With r2SCAN meta-GGA, we obtain for monoclinic Al₄CuInSe₈ (No. 5) (remark: without LO-TO splitting) a highest-frequency Γ mode without LO–TO splitting of 401 cm^-1. With DFT-LDA, we obtain for VMnGa (I4mm) (remark: without LO-TO splitting) a highest-frequency Γ mode without LO–TO splitting of 351 cm^-1. With GGA-PBEsol, we obtain for AgCaSbO4 (I-4) (remark: without LO-TO splitting) a highest-frequency Γ mode without LO–TO splitting of 708 cm^-1. Calculations on tetragonal Al₄FeNi₃ (No. 123) with EAM (force field) (remark: without LO-TO splitting) yield a highest-frequency Γ mode without LO–TO splitting of 282 cm^-1.